crystal; space group; functional; result; measured
trigonal PbInIO6; P312; r2SCAN shifted to the HSE06 gap + SOC; "refractive index at 589 nm (across c) 2.12; refractive index at 589 nm (along c) 2.13"; -
CuMoO4-III; P-1; r2SCAN shifted to the HSE06 gap; "refractive index at 589 nm (at 35° from c) 2.27; refractive index at 589 nm (at 26° from b) 2.59; refractive index at 589 nm (at 41° from a) 2.71"; -
Sr4Bi2O; P21/m; r2SCAN+rVV10 shifted to the HSE06 gap; "refractive index at 589 nm (along b) 3.47; refractive index at 589 nm (along c) 3.56; refractive index at 589 nm (perpendicular to the bc plane) 3.81"; -
monoclinic Ca2(BO3)Cl; P2_1/c; r2SCAN shifted to the HSE06 gap; "refractive index at 589 nm (at 45° from c) 1.68; refractive index at 589 nm (along b) 1.73; refractive index at 589 nm (at 34° from a) 1.73"; -
LiErP4O12; C2/c; r2SCAN shifted to the HSE06 gap; "refractive index at 589 nm (along b) 1.61; refractive index at 589 nm (perpendicular to the bc plane) 1.61; refractive index at 589 nm (along c) 1.63"; -
orthorhombic Ba6Bi2Te3O18; Immm; r2SCAN shifted to the HSE06 gap + SOC; "refractive index at 589 nm (along a) 2.18; refractive index at 589 nm (along b) 2.18; refractive index at 589 nm (along c) 2.17"; -
monoclinic K2HgNp3O12; C2/m; r2SCAN shifted to the HSE06 gap; "refractive index at 589 nm (at 15° from a) 2.03; refractive index at 589 nm (along b) 2.16; refractive index at 589 nm (at 43° from c) 2.19"; -
triclinic C10H14MnN4O8; P-1; r2SCAN+rVV10 shifted to the HSE06 gap; "refractive index at 589 nm (at 39° from b) 1.48; refractive index at 589 nm (at 40° from a) 1.80; refractive index at 589 nm (at 39° from c) 1.84"; -
Rb3AgPu2S6; C2/m; r2SCAN+rVV10 shifted to the HSE06 gap; "refractive index at 589 nm (at 18° from a) 2.14; refractive index at 589 nm (along b) 2.53; refractive index at 589 nm (at 35° from c) 2.26"; -
Ag2SnCl6; R-3; r2SCAN+rVV10 shifted to the HSE06 gap; "refractive index at 589 nm (across c) 1.99; refractive index at 589 nm (along c) 1.93"; -
C7H5BrO2; P21/c; r2SCAN+rVV10 shifted to the HSE06 gap; "refractive index at 589 nm (along b) 1.78; refractive index at 589 nm (at 7° from a) 2.00; refractive index at 589 nm (nearly perpendicular to the ab plane) 2.12"; -
CdZn4Te4S; Imm2; r2SCAN+rVV10 shifted to the HSE06 gap; "refractive index at 589 nm (along a) 2.98; refractive index at 589 nm (along b) 2.93; refractive index at 589 nm (along c) 2.98"; -
orthorhombic Sr6Ir(CN2)2N3; P2_12_12; r2SCAN shifted to the HSE06 gap; "refractive index at 589 nm (along a) 2.86; refractive index at 589 nm (along b) 2.36; refractive index at 589 nm (along c) 2.93"; -
triclinic C7H14ClN10O6Sm; P-1; r2SCAN+rVV10 shifted to the HSE06 gap; "refractive index at 589 nm (at 32° from a) 1.59; refractive index at 589 nm (at 48° from c) 1.74; refractive index at 589 nm (at 40° from b) 1.81"; -
orthorhombic Na2Pb2InBr7; Imm2; r2SCAN+rVV10 shifted to the HSE06 gap; "refractive index at 589 nm (along a) 2.30; refractive index at 589 nm (along b) 2.16; refractive index at 589 nm (along c) 2.32"; -
monoclinic CrOF; P2_1/m; r2SCAN+U shifted to the HSE06 gap; "refractive index at 589 nm (at 25° from a) 1.88; refractive index at 589 nm (at 19° from c) 1.90; refractive index at 589 nm (along b) 1.92"; -
monoclinic Li2Hg2IrO6; C2/m; r2SCAN shifted to the HSE06 gap; "refractive index at 589 nm (at 5° from a) 1.42; refractive index at 589 nm (at 18° from b) 2.35; refractive index at 589 nm (at 37° from c) 2.52"; -
monoclinic Nd3O3(PO4); C2/m; r2SCAN shifted to the HSE06 gap; "refractive index at 589 nm (along b) 1.81; refractive index at 589 nm (at 37° from a) 1.86; refractive index at 589 nm (at 19° from c) 1.87"; -
triclinic C36H34N4O4; P-1; r2SCAN+rVV10 shifted to the HSE06 gap; "refractive index at 589 nm (at 18° from a) 1.65; refractive index at 589 nm (at 23° from c) 2.02; refractive index at 589 nm (at 27° from b) 3.51"; -
BaCa2MgSe4; Cmcm; r2SCAN+rVV10 shifted to the HSE06 gap; "refractive index at 589 nm (along a) 2.35; refractive index at 589 nm (along b) 2.35; refractive index at 589 nm (along c) 2.33"; -
monoclinic CsV(PO4)2; C2/m; r2SCAN shifted to the HSE06 gap; "refractive index at 589 nm (at 17° from c) 2.20; refractive index at 589 nm (along b) 2.37; refractive index at 589 nm (at 22° from a) 2.38"; -
monoclinic ordered Tl2Te0.5Se0.5; P2_1/m; r2SCAN+rVV10 shifted to the HSE06 gap; "refractive index at 589 nm (perpendicular to the bc plane) 4.32; refractive index at 589 nm (along b) 4.92; refractive index at 589 nm (along c) 5.08"; -
rhombohedral Na2FeReO6; R-3; r2SCAN+U shifted to the HSE06 gap; "refractive index at 589 nm (across c) 2.71; refractive index at 589 nm (along c) 2.75"; -
monoclinic CsSO3F; P2_1/c; r2SCAN shifted to the HSE06 gap; "refractive index at 589 nm (at 57° from a) 1.51; refractive index at 589 nm (along b) 1.53; refractive index at 589 nm (at 29° from c) 1.54"; CsSO3F (phase not stated): refractive index 1.4755 (at 589 nm, in the basal plane)